{"formula": "CaRuAl2", "sg": "P4/mmm", "xc": "PBEsol+DMFT", "electronic specific heat coefficient [mJ/(mol K²)]": 3.636}
{"formula": "Ir3Co4", "sg": "Immm", "case": "at 3 GPa", "xc": "PBEsol+DMFT", "electronic specific heat coefficient [mJ/(mol K²)]": 52.031}
{"formula": "monoclinic yttrium palladium germanide Y₃PdGe₃", "sg": "C2/m", "xc": "r²SCAN", "formation energy relative to the convex hull [meV per atom]": 2, "E_coh [eV/atom]": 5.02, "density of states at the Fermi level [per eV per atom]": 0.42, "band-structure Sommerfeld coefficient γ_band [mJ/(mol K²)]": 6.93, "D_calc [g cm⁻³]": 6.55}
{"formula": "hexagonal Zr-V-Mn compound Zr₂VMn₃", "sg": "P6₃/mmc", "case": "double counting: fixed, bands: pbesol, kelvin: 600", "xc": "PBEsol+DMFT at 600 K with a fixed double counting", "minimum of the magnetic-ion character at the VBM and at the CBM (DMFT, 0 if gapless or if the gap is set by a wide band) [%]": 0.00, "electronic heat capacity coefficient by DMFT [mJ/(mol K²)]": 46.8}
{"formula": "rhombohedral calcium zirconium oxide Ca₂Zr₇O₁₆", "sg": "R-3", "xc": "r²SCAN", "isochoric heat capacity CV at T = 50 K [J/(mol K)]": 52, "isochoric heat capacity CV at T = 100 K [J/(mol K)]": 185, "isochoric heat capacity CV at T = 200 K [J/(mol K)]": 380, "isochoric heat capacity CV at T = 298 K [J/(mol K)]": 480, "isochoric heat capacity CV at T = 600 K [J/(mol K)]": 580, "isochoric heat capacity CV at T = 1000 K [J/(mol K)]": 608}
{"formula": "tetragonal nickel silver antimonide Ni₁₂AgSb₃", "sg": "P4/mmm", "xc": "r²SCAN", "formation energy relative to the convex hull [meV per atom]": 84, "E_coh [eV/atom]": 4.16, "density of states at the Fermi level [per eV per atom]": 0.49, "band-structure Sommerfeld coefficient γ_band [mJ/(mol K²)]": 18.7, "D_calc [g cm⁻³]": 9.80, "formation energy with SOC [eV/atom]": -0.009}
{"formula": "V2Ag3Sb4", "sg": "P63/mmc", "xc": "r²SCAN", "formation energy relative to the convex hull [meV per atom]": 71, "E_coh [eV/atom]": 3.18, "density of states at the Fermi level [per eV per atom]": 0.37, "band-structure Sommerfeld coefficient γ_band [mJ/(mol K²)]": 7.92, "D_calc [g cm⁻³]": 7.92, "formation energy with SOC [eV/atom]": -0.056}
{"formula": "orthorhombic lanthanum bismuth ruthenium oxide LaBiRu₂O₇", "sg": "Imma", "xc": "r²SCAN", "formation energy relative to the convex hull [meV per atom]": 15, "E_coh [eV/atom]": 5.32, "density of states at the Fermi level [per eV per atom]": 0.20, "band-structure Sommerfeld coefficient γ_band [mJ/(mol K²)]": 5.1, "D_calc [g cm⁻³]": 7.80, "formation energy with SOC [eV/atom]": -1.760}